DFT results

## MnNb<sub>6</sub>As<sub>2</sub> (space group P-62m)
r²SCAN results
modulus of the arsenic nuclear quadrupole coupling e²Qq/h: 9.88 MHz
highest nuclear quadrupole resonance frequency of arsenic: 4.94 MHz